Simulation summary

When orthorhombic ZrGeO4 (Cmmm, orthorhombic) (-2.25% biaxial strain in the (010) plane, other dimensions held) is calculated with mBEEF, the energy relative to the unstrained cell is 29.52 meV/atom and the mean in-plane stress, positive in tension is -16.71 GPa.